First-principles data

Compound & Space group & System & Method & Result \\
\hline
AgCo$_{2}$Ru & P3m1 & at 6 GPa & LDA & calculated VBM–CBM gap 0.0 eV \\
La2HgO4 & C2/m & - & r²SCAN shifted to the HSE06 gap & index of refraction for b-polarized light (589 nm) 2.04; index of refraction at 57° to the a-axis for a wavelength of 589 nm 2.05; n at 589 nm along the indicatrix axis 27° from the crystallographic c axis 2.19 \\
film of tetragonal BaTe$_{3}$(001) on cubic ZnS(100) & - & - & r²SCAN+rVV10 & work of separation 1.13 J/m2; minimum interfacial distance 2.62 Å; dipole-induced potential shift at the interface -1.23 eV \\
MgSrSi & Pnma & $\mathrm{N_{Si}}$ center, in the growth that favours it most & r²SCAN with HSE06 band edges & formation energy ΔE$_{f}$ with the Fermi level at the center of the bandgap 1.84 eV \\
Fe$_{2}$ZnCuBa$_{2}$F$_{14}$ & C2/c & - & r²SCAN+U & K/G 2.78; compressional wave velocity 4.30 km/s; shear wave velocity 2.12 km/s; mean sound speed 2.38 km/s; Debye characteristic temperature 300 K; minimum lattice thermal conductivity κ$_{min}$ 0.85 W m⁻¹ K⁻¹ \\
ZnBeSe$_{2}$ & Cm & +1.6% uniaxial strain along [010] & GGA-PBEsol & conduction-band effective mass 0.17 m0 \\
CSe2 & Cmce & - & SCAN+rVV10 & calculated VBM–CBM gap 2.1 eV \\
TiSi$_{2}$O$_{5}$ & P1 & - & r²SCAN+U & formation energy per atom -3.0 eV atom⁻¹ \\
MnZr$_{5}$Si$_{3}$ & P$\bar{6}$2m & - & r²SCAN & formation energy per atom -0.6 eV atom⁻¹ \\
nitrogen(III) fluoride (NF$_{3}$) & F23 & - & HSE & calculated minimum direct band gap 8.62 eV \\
Cu$_{3}$Cs$_{3}$P$_{2}$ & R$\bar{3}$m & - & r²SCAN+rVV10 & electron occupation of the 5p subshell per cesium atom 6.0; barycentre of the filled part of the Cs 5p band referenced to the valence band edge E$_{v}$ -9.53 eV; electron occupation of the 3d subshell per copper atom 9.8; barycentre of the filled part of the Cu 3d band referenced to the valence band edge E$_{v}$ -2.01 eV; electron occupation of the 3p subshell per phosphorus atom 4.5; barycentre of the filled part of the P 3p band referenced to the valence band edge E$_{v}$ -2.02 eV \\
SnPtSb & P2/m & - & r²SCAN & DOS at E$_{F}$ with SOC 0.46 per eV per atom \\